Simulation summary

At the r2SCAN level, orthorhombic Ti₃CoIr₂Al₆ (No. 65) (at 15 GPa) shows a lattice parameter along the a axis of 3.986 Å, a unit-cell edge length b of 11.95 Å, a c lattice constant of 6.729 Å, a theoretical density of 7.761 g/cm^3, a mean distance to the closest neighbouring atom of 2.524 Å and a shortest bond length from Ir to its first coordination sphere of 2.465 Å.